r²SCAN with HSE06 band edges run on lithiowodginite (LiTa3O8), cerium on the lithium site (Ce_Li), in the growth regime where the defect forms most readily (remark: further charges may be stable) finished: formation energy with Fermi level in mid gap = -2.54 eV
r2SCAN run on Ba2ZnGe2O7 [P-421m] (remark: signs depend on the cell's orientation) finished: piezoelectric stress coefficient (e14) = 0.14 C/m², piezoelectric stress coefficient (e36) = -0.04 C/m²
r2SCAN run on In3Se4 [R-3m] finished: highest phonon energy = 26 meV
r2SCAN run on Tl4PbTe3 [I4/mcm, No. 140] finished: formation energy = -0.41 eV per atom
r2SCAN run on Ti3Fe2Ga3 [P-62m, No. 189] finished: field gradient Vzz (Ti) = 4.02 ×10²¹ V/m², field gradient's asymmetry (Ti) = 0.01, quadrupole coupling size (Ti) = 24.0 MHz, highest NQR line (Ti) = 5.14 MHz, field gradient Vzz (Fe) = -0.25 ×10²¹ V/m², field gradient's asymmetry (Fe) = 0.00
r2SCAN run on K2Na2Nd4Nb2O13 [C2/c, No. 15] finished: elastic constant (C44) = 42.1 GPa, elastic constant (C55) = 45.9 GPa, elastic constant (C66) = 35.9 GPa, elastic constant (C15) = -10.5 GPa, elastic constant (C25) = 3.5 GPa, elastic constant (C35) = -21.7 GPa
HSE06 run on KLi3TiO4 [P-1, No. 2] finished: theoretical band gap = 6.46 eV
r²SCAN with spin–orbit coupling run on LaPS4 [P21/c, No. 14] finished: valence spin splitting = 0.00 meV, valence spin splitting coefficient α = 0.00 eV Å, conduction spin splitting = 0.00 meV, conduction spin splitting coefficient α = 0.00 eV Å
r²SCAN with spin–orbit coupling run on MgSn2O3 [Pnma, No. 62] finished: undoped conductivity over relaxation time (600 K) = 3.1e-05 ×10¹⁸ per Ω m s, undoped conductivity over relaxation time (900 K) = 0.0032 ×10¹⁸ per Ω m s
r2SCAN run on Co4Ni5 [I4/mmm, No. 139] finished: density of states within about 0.2 eV of the Fermi level = 0.995 states/eV per atom, spin polarisation near the Fermi level = -72.68 %, largest spin moment on one atom = 1.949 μB
r2SCAN run on B2AsP [P-4m2, No. 115], at 300 kelvin finished: lattice thermal conductivity (a) = 440 W/(m K), lattice thermal conductivity (b) = 440 W/(m K), lattice thermal conductivity (c) = 330 W/(m K)
r2SCAN run on Sc4CNS2 [P2/m, No. 10] finished: electrons per atom (filled shells, S 3p) = 4.8, band centre from the Fermi level (filled shells, S 3p) = -4.87 eV